Computed values

r²SCAN with HSE06 band edges run on interface between VPd2 and aluminum nitride (000-1) (remark: this method failed its lab check) finished: barrier height Φ_Bn = 2.70 eV, barrier height Φ_Bp = 2.91 eV
r²SCAN with HSE06 band edges run on interface between chromium and cadmium telluride (110) (remark: this method failed a lab check: a barrier's change between two contacts on one III–V crystal; this method failed a lab check: a barrier's change between two nitrides or other such compounds on Si or Ge) finished: barrier height Φ_Bn = -0.31 eV, barrier height Φ_Bp = 1.56 eV [measured: Cr on CdTe: Schottky barrier for holes = 0.99 eV (single crystal, p-type, stoichiometric surface, cleaved or hydrogen heat treated)]
r²SCAN+rVV10 with HSE06 band edges run on erbium antimonide (100) (Fm-3m) on a barium titanate (100) (Amm2) substrate (remark: this method failed a lab check: a barrier's change between two metals on one substrate; 4f levels left out) finished: barrier height Φ_Bn = 0.17 eV, barrier height Φ_Bp = 3.35 eV
r²SCAN+rVV10 with HSE06 band edges run on Fm-3m Rh(111) on Fm-3m NaI(110), fit 4 (remark: this method failed a lab check: a barrier's change between two metals on one substrate) finished: barrier height Φ_Bn = 2.01 eV, barrier height Φ_Bp = 2.46 eV